DFT results

| Compound | Space group | Method | Result |
|---|---|---|---|
| Zn6SSeTe4 | Cm, #8 | PBEsol | volume of the conventional unit cell 625.8 Å³; number of formula units Z 2; volume per atom 26.08 Å³ |
| GaB4N2P3 | R3m, #160 | r2SCAN+rVV10 | volume of the conventional unit cell (hexagonal axes, 30 atoms) 324.6 Å³ |
| Zr2TiMoGa2 | Immm | r2SCAN | unit cell volume (12 atoms) 216.1 Å³ |
| IrNaCs2Cl6 | Fm-3m, #225 | PET-OMAD-S (machine-learned potential) | cell volume V (Z = 4) 1061 Å³ |